DFT (r2SCAN) run on rhombohedral aluminum sulfide [No. 167] finished: mass density = 2.89 g/cm3, cohesive energy (E_coh) = 4.42 eV/atom [experiment: density = 2.36 g/cm³ (γ); Al2S3 (P61): cohesive energy = 4.59 eV per atom (heats of formation)]
rev-vdW-DF2 run on hexagonal graphite (carbon) finished: lattice parameter along the a axis = 2.465 Å, unit-cell parameter c = 6.603 Å, mass density = 2.296 g/cm3, average distance from each atom to its closest neighbor = 1.423 Å, shortest bond length from C to its first coordination sphere = 1.423 Å, d_max from C to its first coordination shell = 1.423 Å [experiment: a = 2.46, c = 6.74 Å (graphite), density = 2.26 g/cm³ (hex)]
hybrid DFT (HSE06) run on rhombohedral YTl2NaCl6 [No. 148] finished: calculated bandgap energy = 5.16 eV
DFT (r2SCAN) run on CaCdF4 [P4/mmm] finished: ε(0) = 7.6
DFT (r2SCAN) run on Hf3GeO8 [P2] finished: magnetic moment = 0.00 μB/atom
r2SCAN+rVV10 run on hexagonal cesium hydride [No. 194] finished: mass density = 3.58 g/cm3, ΔE vs. competing phases = 30 meV atom⁻¹, cohesive energy (E_coh) = 1.83 eV/atom [experiment: CsH (Fm-3m): cohesive energy = 82.7 kcal/mol (298 K); CsH (cubic, Fm-3m): density = 3.42 g/cm³ (298 K)]
r2SCAN+rVV10 run on triclinic Ba2AsP5 [No. 1] finished: magnetic moment = 0.00 μB/atom
r2SCAN+rVV10 run on trigonal Sn4Au3Rh [No. 164] finished: V/N = 21.4 Å3/atom